Task: estimate the BEEF-vdW result for Hf5 Si4 (space group P4$_1$2$_1$2) (compare: mixture).
Answer: BEEF-vdW formation energy -0.778 eV atom⁻¹, BEEF-vdW ensemble standard deviation of the formation energy 0.165 eV atom⁻¹, spread in the energy relative to the mixture of competing phases 16 meV atom⁻¹ and fraction of the ensemble in which it is lower in energy than the mixture of competing phases 29 %